{"formula": "Ba2CaC6O6N6", "sg": "R-3, #148", "case": "Vac_O center", "xc": "r²SCAN with HSE06 band edges", "remark": "further charges may be stable", "ZPL energy for electron capture by the +1 charge state [eV]": 3.76, "relaxation energy for electron capture in charge state +1 [eV]": 1.51, "avg. phonon energy (e⁻ capture at q = +1) [meV]": 110, "classical NMP barrier (e⁻ capture, initial charge state +1) [eV]": 0.83, "luminescence peak if a centre of charge +1 captures an electron radiatively [eV]": 2.25, "photoluminescence linewidth at 300 K for recombination of a conduction-band electron with the defect in charge state +1 [eV]": 0.97}
{"formula": "BiCuPtS3", "sg": "P212121", "case": "N on S's site, site 4a at 0.24 0.13 0.91", "xc": "DD-RSH-CAM", "remark": "further charges may be stable", "(+/-) charge transition level above the VBM [eV]": 0.09, "(+/-) charge transition level below the CBM [eV]": 1.25}
{"formula": "ScPt2Zn", "sg": "I4/mmm, #139", "xc": "DFT (r2SCAN)", "electronic density of states at the Fermi level N(E_F) [per eV per atom]": 0.27}
{"formula": "Pt3SnO8", "sg": "R-3m", "xc": "hybrid DFT (HSE06)", "ΔE_f [eV per atom]": -0.70}
{"formula": "HfCu2P2", "sg": "P-3m1, #164", "case": "n-type conduction", "xc": "r²SCAN + spin-orbit coupling", "remark": "The undoped crystal's own electrons and holes change the coefficient by 10 μV/K or more up to 10²¹ per cm³ at 300 K, up to 10²¹ at 600 K and up to 10²¹ at 900 K, and the second set's often at heavier doping and lower temperature too. Those values hang on the overlap, and on giving electrons and holes the same relaxation time. r2SCAN can close a real gap", "Seebeck coefficient S at T = 600 K and doping concentration 1e+18 cm⁻³ [uV/K]": -4, "Seebeck coefficient S at T = 600 K and doping concentration 1e+19 cm⁻³ [uV/K]": -4, "Seebeck coefficient S at T = 600 K and doping concentration 1e+20 cm⁻³ [uV/K]": -5, "Seebeck coefficient S at T = 600 K and doping concentration 1e+21 cm⁻³ [uV/K]": -10}
{"formula": "TaCo5", "sg": "Cmmm", "xc": "DFT (r2SCAN)", "product of resistivity and electron mean free path along the least favourable axis [×10⁻¹⁶ Ω m²]": 26.1, "spin polarization of the current [%]": 3}
{"formula": "LuCuAsO", "sg": "P4/nmm, #129", "xc": "hybrid DFT (HSE06)", "theoretical band gap E_g [eV]": 0.00}
{"formula": "K3PbIn3Br8", "sg": "R-3m", "xc": "r²SCAN+rVV10", "electron effective mass [m0]": 0.51}
{"formula": "CaIrPtGa2", "sg": "P4/nmm, #129", "xc": "DFT (r2SCAN)", "nearest-neighbour bond length d(Ir–Ga) [Å]": 2.47, "nearest-neighbour bond length d(Pt–Ga) [Å]": 2.49, "nearest-neighbour bond length d(Ca–Ir) [Å]": 3.18}
{"formula": "Mg2SnSiN4", "sg": "I-42m", "xc": "DFT (r2SCAN)", "bulk modulus B [GPa]": 164}
{"formula": "CaB2O(OH)6·2H2O", "sg": "P-1", "case": "neutral O vacancy, site 2i at 0.36 0.91 0.35, O-rich", "xc": "r²SCAN+rVV10", "formation energy E_f [eV]": 3.77}
{"formula": "niobium on cadmium selenide (000-1)", "xc": "r²SCAN with HSE06 band edges", "remark": "this method failed a lab check: a barrier's change between two contacts on one III–V crystal; this method failed a lab check: a barrier's change between two nitrides or other such compounds on Si or Ge", "n-type SBH [eV]": 0.0401, "p-type SBH [eV]": 1.37}